First-principles data

r2SCAN shifted to the HSE06 gap predicts that K2Tl2OsO6 (C2/m, #12) has a refractive index in the long-wavelength limit of 3.08, a high-frequency dielectric constant of 9.52, a static electronic birefringence of 1.808, a Δn(589 nm) of 2.024 and a direct optical absorption onset E_onset at 1 μm⁻¹ of 1.03 eV.
DFT (r2SCAN) gives the (100) surface of PaP2 (P4/nmm) (ending in PaP2 over PaP2) a surface energy per unit area of 1.5 J m-2.
HSE06 + SOC predicts that holes in LaYCu2O2Te2 (P4mm, #99) has a Seebeck coefficient S at T = 300 K and doping concentration 1e+18 cm⁻³ of 416 μV/K, a Seebeck coefficient S at T = 300 K and doping concentration 1e+19 cm⁻³ of 228 μV/K, a Seebeck coefficient S at T = 300 K and doping concentration 1e+20 cm⁻³ of 99 μV/K and a Seebeck coefficient S at T = 300 K and doping concentration 1e+21 cm⁻³ of 42 μV/K.
r2SCAN+rVV10 predicts that AlPoBr (P21/c, #14) has an Al RMS displacement per axis at 0 K of 0.057 angstrom, a Po RMS displacement per axis at 0 K of 0.039 angstrom and a Br RMS displacement per axis at 0 K of 0.058 angstrom.
vdW-DF2 gives ordered In0.5Ga0.5BN2 (I-42m, #121) (under biaxial strain of -0.8% in the (110) plane) a computed minimum direct band gap of 1.629 eV.
r2SCAN+rVV10 predicts that ordered Hf1.5Ti0.5Au3 (Amm2, #38) (remark: doubtful: it includes the strain energy of another functional's geometry) has a ΔH_f of -0.5 eV/atom.
DFT (PBEsol) predicts that GaAl2P2Sb (I-4m2) (-3.6% uniaxial strain along [001]) has a cell volume per atom of 23 Å^3/atom.
DFT (r2SCAN) predicts that the (100) surface plane of L12 LaPd3 (top layer 2 Pd, then LaPd) has a work function of 4.9 eV.